Calculated properties

With DFT-r2SCAN, we obtain for orthorhombic Sr2GaCmO5 (No. 69) an energy above hull of 11 meV/atom, a cohesive energy of 5.63 eV/atom, a density of 7.45 g/cm³, a net moment of 0.00 μB per formula unit and a formation energy with spin-orbit coupling of -2.912 eV/atom. With r2SCAN+rVV10, we obtain for SrLaAgTe3 (C2/m) an energy above hull of 62 meV/atom, a cohesive energy of 4.25 eV/atom, a density of 5.94 g/cm³ and a formation energy with spin-orbit coupling of -1.431 eV/atom. Calculations on InRhO3 perovskite with DFT-r2SCAN yield an energy above hull of 47 meV/atom, a cohesive energy of 4.60 eV/atom and a density of 8.00 g/cm³. With DFT-r2SCAN, we obtain for monoclinic Sr2Zn(BO3)2 (No. 12) an energy above hull of 10 meV/atom, a cohesive energy of 5.90 eV/atom and a density of 4.73 g/cm³. Calculations on trigonal CsYMgI6 (No. 149) with r2SCAN+rVV10 yield an energy above hull of 48 meV/atom, a cohesive energy of 3.24 eV/atom, a density of 3.89 g/cm³ and a formation energy with spin-orbit coupling of -1.479 eV/atom. With DFT-r2SCAN, we obtain for monoclinic Cu3Ga2(SeO3)6 (No. 14) an energy above hull of 0.0 meV/atom, a cohesive energy of 3.90 eV/atom and a density of 4.77 g/cm³. With r2SCAN+rVV10, we obtain for monoclinic Sr6P2NBr3 (No. 12) an energy above hull of 27 meV/atom, a cohesive energy of 4.05 eV/atom and a density of 4.02 g/cm³. With r2SCAN+rVV10, we obtain for triclinic KCu2InCl8 (No. 2) an energy above hull of 53 meV/atom, a cohesive energy of 3.10 eV/atom and a density of 2.92 g/cm³. Calculations on orthorhombic strontium arsenide (No. 62) with r2SCAN+rVV10 yield an energy above hull of 0.0 meV/atom, a cohesive energy of 3.75 eV/atom and a density of 4.32 g/cm³. Calculations on Ba6Ir2Ag (P-31m) with DFT-r2SCAN yield an energy above hull of 34 meV/atom, a cohesive energy of 3.47 eV/atom, a density of 5.39 g/cm³ and a formation energy with spin-orbit coupling of -0.182 eV/atom. Calculations on cubic LiMgRhH6 (No. 215) with DFT-r2SCAN yield an energy above hull of 0.0 meV/atom, a cohesive energy of 2.93 eV/atom and a density of 3.22 g/cm³. With r2SCAN+rVV10, we obtain for C8H12B2N4O5 (P21212) an energy above hull of 228 meV/atom, a cohesive energy of 4.94 eV/atom and a density of 1.61 g/cm³. Calculations on tetragonal BiInF4 (No. 141) with DFT-r2SCAN yield an energy above hull of 205 meV/atom, a cohesive energy of 3.61 eV/atom, a density of 6.43 g/cm³ and a formation energy with spin-orbit coupling of -2.140 eV/atom. With r2SCAN+rVV10, we obtain for monoclinic KNa2Tl3Br6 (No. 12) an energy above hull of 32 meV/atom, a cohesive energy of 2.97 eV/atom, a density of 5.06 g/cm³ and a formation energy with spin-orbit coupling of -1.332 eV/atom. With r2SCAN+U, we obtain for Co3(PO4)2·H2O (P21/c) an energy above hull of 12 meV/atom and a density of 3.58 g/cm³. Calculations on monoclinic C12H10Cl3NO3S (No. 11) with r2SCAN+rVV10 yield an energy above hull of 254 meV/atom, a cohesive energy of 4.82 eV/atom and a density of 1.72 g/cm³. As measured, SrC2 (tetragonal, I4/mmm) has a density of 3.2 g/cm³. With DFT-r2SCAN, we obtain for monoclinic strontium carbide (No. 12) an energy above hull of 8 meV/atom, a cohesive energy of 5.81 eV/atom and a density of 3.19 g/cm³. In experiments on Li2MnO3 (C2/m), the density is 3.9 g/cm³ (monoclinic). With r2SCAN+U, we obtain for layered Li2MnO3 an energy above hull of 0.0 meV/atom and a density of 3.93 g/cm³. Calculations on Ba4AsN (P2/m) with r2SCAN+rVV10 yield an energy above hull of 114 meV/atom, a cohesive energy of 3.57 eV/atom and a density of 4.09 g/cm³. With r2SCAN+rVV10, we obtain for monoclinic Rb3AgPu2Se6 (No. 12) an energy above hull of 59 meV/atom, a cohesive energy of 3.83 eV/atom, a density of 6.10 g/cm³ and a formation energy with spin-orbit coupling of -1.397 eV/atom. With r2SCAN+rVV10, we obtain for Tl3PmAc2S6 (C2/m) (remark: 4f levels left out) an energy above hull of 35 meV/atom, a density of 6.57 g/cm³ and a formation energy with spin-orbit coupling of -1.664 eV/atom. Calculations on C10H18O4 (P-1) with r2SCAN+rVV10 yield an energy above hull of 134 meV/atom, a cohesive energy of 4.45 eV/atom and a density of 1.30 g/cm³. With r2SCAN+U, we obtain for triclinic Sr2FeTeO6 (No. 2) an energy above hull of 18 meV/atom, a density of 5.89 g/cm³ and a formation energy with spin-orbit coupling of -2.287 eV/atom. With DFT-r2SCAN, we obtain for monoclinic Cs3KAs2O5 (No. 8) an energy above hull of 57 meV/atom, a cohesive energy of 3.76 eV/atom and a density of 4.16 g/cm³.